Calculated properties

According to r2SCAN meta-GGA, the triclinic ordered NiGe0.125Si0.875(01-1) surface in P-1, triclinic (terminated by Ni over Si, Si and Ni) has a γ_surf of 1.84 J m-2.
According to r2SCAN meta-GGA, the triclinic FeLi4SbTe2O12(010) surface in P1, triclinic (remark: may be polar) has a γ_surf of 1.38 J m-2.